Calculated properties

MgZnSeS [P3m1, trigonal], free carriers (electrons); HSE06+SOC; S at carrier concentration 1e+18 cm⁻³ and T = 300 K -292 μV K⁻¹; S at carrier concentration 1e+19 cm⁻³ and T = 300 K -120 μV K⁻¹; S at carrier concentration 1e+20 cm⁻³ and T = 300 K -31 μV K⁻¹
CaSnV2O8 [C2/m, monoclinic], free carriers (electrons); r2SCAN+SOC; S at carrier concentration 1e+18 cm⁻³ and T = 300 K -714 μV K⁻¹; S at carrier concentration 1e+19 cm⁻³ and T = 300 K -515 μV K⁻¹; S at carrier concentration 1e+20 cm⁻³ and T = 300 K -319 μV K⁻¹; S at carrier concentration 1e+21 cm⁻³ and T = 300 K -134 μV K⁻¹
Zr3SiO8 [I-42m], electrons; r2SCAN+SOC; S at carrier concentration 1e+18 cm⁻³ and T = 300 K -674 μV K⁻¹; S at carrier concentration 1e+19 cm⁻³ and T = 300 K -477 μV K⁻¹; S at carrier concentration 1e+20 cm⁻³ and T = 300 K -287 μV K⁻¹; S at carrier concentration 1e+21 cm⁻³ and T = 300 K -139 μV K⁻¹
BaCa2V2O8 [R-3, rhombohedral], free carriers (electrons); HSE06+SOC (remark: The electrons are so heavy that they may hop rather than move in bands, which the calculation assumes); S at carrier concentration 1e+18 cm⁻³ and T = 300 K -768 μV K⁻¹; S at carrier concentration 1e+19 cm⁻³ and T = 300 K -569 μV K⁻¹; S at carrier concentration 1e+20 cm⁻³ and T = 300 K -371 μV K⁻¹; S at carrier concentration 1e+21 cm⁻³ and T = 300 K -174 μV K⁻¹
Cu2InGaS4 [I-4, tetragonal], p-type conduction; HSE06+SOC; S at carrier concentration 1e+18 cm⁻³ and T = 300 K 614 μV K⁻¹; S at carrier concentration 1e+19 cm⁻³ and T = 300 K 416 μV K⁻¹; S at carrier concentration 1e+20 cm⁻³ and T = 300 K 224 μV K⁻¹; S at carrier concentration 1e+21 cm⁻³ and T = 300 K 73 μV K⁻¹
CaYCuSe2S [Cmcm, orthorhombic], p-type conduction; r2SCAN+SOC; S at carrier concentration 1e+18 cm⁻³ and T = 300 K 501 μV K⁻¹; S at carrier concentration 1e+19 cm⁻³ and T = 300 K 310 μV K⁻¹; S at carrier concentration 1e+20 cm⁻³ and T = 300 K 154 μV K⁻¹; S at carrier concentration 1e+21 cm⁻³ and T = 300 K 58 μV K⁻¹
Zn2SeS [P-4m2], electrons; r2SCAN+SOC; S at carrier concentration 1e+18 cm⁻³ and T = 300 K -264 μV K⁻¹; S at carrier concentration 1e+19 cm⁻³ and T = 300 K -101 μV K⁻¹; S at carrier concentration 1e+20 cm⁻³ and T = 300 K -27 μV K⁻¹
Sr2Mg2As3 [C2/m, monoclinic], free carriers (electrons); HSE06+SOC; S at carrier concentration 1e+18 cm⁻³ and T = 300 K -506 μV K⁻¹; S at carrier concentration 1e+19 cm⁻³ and T = 300 K -309 μV K⁻¹; S at carrier concentration 1e+20 cm⁻³ and T = 300 K -122 μV K⁻¹